First-principles data

r²SCAN+U predicts that ULi2Br6 (C2/m) has a net magnetic moment of 2.00 μB/formula unit.
r2SCAN predicts that CaNi4B (P6/mmm) has a total spin moment of 0.00 μB/formula unit.
PBE predicts that IrNi2Li2Si (P-3m1) has a net magnetic moment of 0.00 μB per formula unit.
PBEsol predicts that Li2VInO4 (P2/m) (remark: another spin order may be lower) has a magnetic moment per formula unit of 2.0 μB.
r2SCAN gives FeCo3Ge (P213) a net moment of 7.76 μB/formula unit.
PBEsol predicts that Al2Au5SrAs (Pmma) has a net magnetic moment per f.u. of 0.00 μB.
r²SCAN+rVV10 predicts that PtRb2S7 (P21/m) has a net magnetic moment of 0.00 μB per formula unit.
PBEsol gives Ni4Pd2PtCo (P4mm) (remark: another spin order may be lower) a magnetic moment of 5.47 μB per formula unit.